Ag3 C6 K1 Mn1 N6 (space group P312) was studied in r2SCAN meta-GGA, where its shear modulus G equals 8.2 GPa, its Young's modulus E equals 22.4 GPa, its Poisson's ratio ν equals 0.36, its mass density equals 2.93 g/cc, its bulk modulus of elasticity equals 14.7 GPa and its universal elastic anisotropy index equals 9.2.
Cu1 In3 La3 Pd2 (space group P-62m) was studied in r2SCAN meta-GGA, where its plasma frequency ωp equals 3.22 eV, its rms Fermi velocity ⟨v_F²⟩^(1/2) equals 3.85 ×10⁵ m/s, its ρλ equals 20.2 ×10⁻¹⁶ Ω m², its lowest plasma frequency ωp equals 2.43 eV, its largest principal plasma frequency equals 4.40 eV and its electrical resistivity times electron mean free path (ρ·λ) for transport along the best axis equals 11.5 ×10⁻¹⁶ Ω m².
The (114) surface of Mg3Rh4As (space group I4/mmm) was studied in r2SCAN meta-GGA, where its surface energy equals 1.57 J m-2.
Within r2SCAN meta-GGA, Ni3 Sc3 Y2 (space group P4/mmm) is found to have an average volume per atom of 20.0 Å³/atom.
Cd1 Cu1 Ga1 S3(010) (space group Cm) was studied in HSE06, as a correction to r2SCAN+rVV10, where its HSE06 E_vac − E_VBM at the most stable surface equals 5.62 eV and its surface EA (HSE06) equals 4.07 eV.
Within r2SCAN meta-GGA, Co3 Ge4 La2 Zn1 (space group P-4m2) is found to have a plasma frequency ωp of 2.69 eV, an rms Fermi velocity ⟨v_F²⟩^(1/2) of 2.83 ×10⁵ m/s, a ρλ of 20.9 ×10⁻¹⁶ Ω m², a lowest plasma frequency ωp of 1.76 eV, a largest principal plasma frequency of 3.05 eV and an electrical resistivity times electron mean free path (ρ·λ) for transport along the best axis of 16.9 ×10⁻¹⁶ Ω m².
Within HLE16, As1 Be1 Rb1 (space group P-6m2) is found to have an effective mass of electrons of 0.66 mₑ.
Ge1 P4 Sr4 (space group P4_2/nmc) was studied in r2SCAN and r2SCAN+rVV10, where its static dielectric constant ε0 equals 15.7.
Cu1 Pt1 Zr2 (space group P2_1/m) was studied in r2SCAN meta-GGA, where its shear modulus G equals 42.1 GPa, its Young's modulus E equals 115 GPa, its Poisson's ratio ν equals 0.37, its mass density equals 9.96 g/cc, its bulk modulus of elasticity equals 146 GPa and its universal elastic anisotropy index equals 4.6.
Within PET-OMAD-S (machine-learned potential), I1 La1 Te1 (space group P4/nmm) is found to have a lowest q = 0 optical phonon frequency ν_opt (minus sign if imaginary) of 31.21 cm⁻¹.
Within r2SCAN meta-GGA, Bi1 Ir1 S2 (space group R-3m) is found to have a S 3p PDOS per atom integrated over occupied states of 4.4 and an EF-referenced center of mass of the occupied S 3p partial DOS of -4.35 eV.
Within r2SCAN meta-GGA, N3 Sc2 Ta1 (space group Pnma) is found to have a mean Bader atomic volume of scandium of 8.5 Å^3, a mean Bader atomic volume of tantalum of 11.3 Å^3 and a mean Bader atomic volume of nitrogen of 12.4 Å^3.
Within SevenNet-l3i5 (machine-learned potential), Cd1 Pb2 S6 Sn3 (space group C2/m) (remark: without LO-TO splitting) is found to have a highest-frequency Γ mode without LO–TO splitting of 245 cm⁻¹.
amorphous Co63Cr20Zr17 was studied in r2SCAN meta-GGA (remark: a learned potential made the glass), where its constant-volume specific heat (harmonic approximation, 500 K) equals 0.386 J/g·K and its constant-volume specific heat (harmonic approximation, 600 K) equals 0.389 J/g·K.
Within HSE06 + spin-orbit coupling, electrons in the conduction band of Au1 Sc1 Se3 Sr1 (space group P2_1/m) is found to have a max. power factor/τ (T = 300 K) of 4.9 ×10¹⁰ W/(m K² s), a max. power factor/τ (T = 600 K) of 11 ×10¹⁰ W/(m K² s) and a max. power factor/τ (T = 900 K) of 17 ×10¹⁰ W/(m K² s).
Ga1 Pd1 Ru1 Zr1 (space group I-4m2) was studied in DFT (PBEsol), where its lowest q = 0 optical phonon frequency ν_opt (minus sign if imaginary) equals 137.5 cm⁻¹, its phonon contribution to the basal-plane electrical resistivity at 300 K equals 85.70 μΩ-cm, its phonon-limited resistivity along the c axis at 300 K equals 6.305 μΩ-cm, its λep equals 0.257 and its electron mean free path λ (300 K) equals 9.989 nm.